First-principles data

Q: What does r²SCAN+rVV10 give for Tl2BiScS4 (P2/m)?
A: The volume of the unit cell is 199.0 Å³ and the number of atoms in the cell is 8.

Task: estimate the PET-OMat-S+D3(BJ) (machine-learned potential) result for Hf2N2ClBr (R3m).
Answer: volume of the unit cell (hexagonal axes) 315.4 Å³ and number of formula units Z 3

Q: What does r²SCAN give for monoclinic InIrO₄ (P2₁/c, monoclinic)?
A: The volume of the unit cell (12 atoms) is 141.0 Å³.

Task: estimate the r²SCAN result for Hf3Zr (P-6m2).
Answer: volume of the unit cell 90.52 Å³ and number of formula units Z 1

Task: estimate the r²SCAN result for rhombohedral Ti₃BC₂ (R-3m, rhombohedral).
Answer: volume of the unit cell (hexagonal axes, Z = 6) 379.4 Å³

Q: What does r²SCAN give for orthorhombic K₂Ni₃Se₄ (Fddd, orthorhombic)?
A: The volume of the unit cell (Z = 8) is 1680 Å³.

Q: What does PET-OMat-S (machine-learned potential) give for L-Mg₂NF?
A: The volume of the unit cell is 180.9 Å³ and the number of atoms in the cell is 16.

Task: estimate the GAM result for orthorhombic WMoRhAg (Pmmm, orthorhombic).
Answer: volume of the unit cell 62.67 Å³ and number of atoms in the cell 4